- AlSiTe$_3$ in C2/m, +1% biaxial strain in the (001) plane: r2SCAN+rVV10 lattice parameter along the a axis 6.924 Å, b lattice parameter 12.00 Å, cell length c 7.509 Å, theoretical density 4.894 g/cc, average nearest-neighbor distance ⟨d$_{NN}$⟩ 2.540 Å, minimum first-shell distance around Al 2.844 Å